We ran r2SCAN meta-GGA on CsRbCdBr4 in P21/m and found that its r2SCAN gap without the coupling is 3.79 eV. We ran r2SCAN meta-GGA on rhombohedral Al$_2$CNOSc in R$\bar{3}$m, no. 166 and found that its r2SCAN gap without the coupling is 0.43 eV.